First-principles data

compound  symmetry  method  result
hexagonal Hf7Co3  P63mc, No. 186  DFT-r2SCAN  unit cell volume (20 atoms) 370.6 Å³
rock-salt LaN  Fm-3m  vdW-DF3-opt2  unit-cell volume (Z = 4) 146.6 Å³; volume per atom 18.32 Å³
orthorhombic SnSi2Ge3  Pmn21, No. 31  DFT-PBE  volume of the conventional unit cell (Z = 2) 292.5 Å³
monoclinic Au2Ag8In  C2/m, No. 12  DFT-PBEsol  cell volume V (22 atoms) 375.9 Å³
rhombohedral MgCdGeSiO6  R3, No. 146  DFT-PBEsol  unit-cell volume (hexagonal axes) 303.1 Å³; number of formula units Z 3
CaNiPuS3  Cmcm  DFT-r2SCAN  unit cell volume 489.6 Å³; number of formula units Z 4
hexagonal ThGa2  P6/mmm, No. 191  DFT-r2SCAN  volume of the conventional unit cell 66.57 Å³; number of atoms in the cell 3; volume per atom 22.19 Å³
monoclinic Y6ScGaN8  P2/m, No. 10  MACE-MPA-0 (machine-learned potential)  conventional cell volume 221.3 Å³; number of formula units Z 1; volume per atom 13.83 Å³
tetragonal CaPt2ZnSn  P4/nmm, No. 129  r2SCAN-L  cell volume 206.4 Å³; number of atoms in the cell 10
monoclinic Al3In3SbAs4P  Cm, No. 8  RPBE  conventional cell volume 672.2 Å³; number of atoms in the cell 24; volume per atom 28.01 Å³
cubic BaSr(O2)3  Pm-3, No. 200  DFT-PBE  unit cell volume 120.3 Å³; number of formula units Z 1
hexagonal AgIn  P-6m2, No. 187  DFT-PBE  unit cell volume (Z = 1) 42.85 Å³